Crystal & Space group & System & Functional & Remark & Result & measured \\
\hline
Re(0001) on ZnO(11−20) (wurtzite structure) & - & - & r2SCAN+rVV10 & the interface didn't stay intact; this method failed a lab check: a work of adhesion's change between two substrates & work of separation 1.95 J/m²; work of adhesion (at most twice the metal's surface energy) 1.95 J/m²; contact angle 113 degrees & - \\
FrK$_{2}$PtO$_{2}$ & Pnnm, No. 58 & - & r²SCAN & - & nearest neighbours (Pt–O) 1.94 Å; nearest neighbours (K–O) 2.56 Å; nearest neighbours (Fr–O) 3.29 Å & - \\
Pm$\bar{3}$m VTc (100)/Cmc2$_{1}$ Al$_{4}$CO$_{4}$ (010) & - & - & r2SCAN+rVV10 & - & shortest distance across 1.92 Å; interface dipole -0.886 eV & - \\
YSrB12 & Fm-3m & - & r²SCAN & - & states at the Fermi level 0.067 per eV per atom & - \\
Ba5Se4S & Immm & F on S's site & HSE06 & - & transition level above valence band (+1/0) 2.80 eV; transition level below conduction band (+1/0) 0.04 eV & - \\
bartelkeite (PbFeGe$_{3}$O$_{7}$(OH)$_{2}$·H$_{2}$O) & - & - & r2SCAN+U & - & gap slope with pressure 12.7 meV/GPa; computed gap slope with log volume -1.30 eV; computed least direct gap slope with log volume -1.33 eV; log moment slope with log volume 0.01; hydrostatic bulk modulus 102 GPa & - \\
Co2PrGe2 & I4/mmm & - & r²SCAN & - & rms displacement at 298 K (Pr, c) 0.082 Å; rms displacement at 298 K (Pr, perpendicular to c) 0.069 Å; rms displacement at 298 K (Co, c) 0.077 Å; rms displacement at 298 K (Co, perpendicular to c) 0.073 Å; rms displacement at 298 K (Ge, c) 0.079 Å; rms displacement at 298 K (Ge, perpendicular to c) 0.070 Å & - \\
Hg$_{3}$ZrSe$_{2}$Cl$_{6}$ & P$\bar{3}$m1, No. 164 & - & r2SCAN+rVV10 & - & energy above hull 11 meV/atom; cohesive energy 3.06 eV/atom; density 5.16 g/cm³; formation energy with spin-orbit coupling -1.265 eV/atom & Hg3ZrSe2Cl6 (phase not stated): density 5.42 g/cm³ (calculated from lattice parameters, X-ray density) \\